Q: What does r²SCAN+U give for rhombohedral gadolinium scandium molybdenum oxide Gd7ScMo6O30 in R-3?
A: The formation energy is -2.88 eV/atom.

Q: What does r²SCAN+rVV10 give for monoclinic C12H10CrO6 in P2_1?
A: The mean Bader charge (Cr) is 1.18 e, the mean Bader charge (H) is 0.09 e, the mean Bader charge (C) is 0.42 e and the mean Bader charge (O) is -1.19 e.